DFT results

* CuInSiTe₄ (I4̄): DFT-HSE06 (remark: doubtful) mean electron mass 0.25 electron masses
* O3-NaScO2 (R-3m): DFT-r2SCAN mean electron mass 1.20 electron masses